Calculated properties

Ti4BN3 (Cmcm), spin-orbit: if heavy
functional: anisotropic Eliashberg theory in r²SCAN
anisotropic Migdal–Eliashberg critical temperature T_c (r²SCAN, SOC-corrected where applicable): 9.3 K

rock-salt ScS (Fm-3m), spin-orbit: if heavy
functional: anisotropic Eliashberg theory in r²SCAN
anisotropic Migdal–Eliashberg critical temperature T_c (r²SCAN, SOC-corrected where applicable): 9.2 K